DFT results

Task: estimate the DFT (r2SCAN) result for Y3AsP2 (I4/mmm).
Answer: worst-axis ρ_0λ 112 ×10⁻¹⁶ Ω m²

Task: estimate the DFT (r2SCAN) result for Ba2ClO4V (Pbcm, no. 57).
Answer: formation energy relative to the convex hull 0.0 meV atom⁻¹, cohesive energy (E_coh) 5.80 eV/atom and crystallographic density D_x 4.31 g/cm³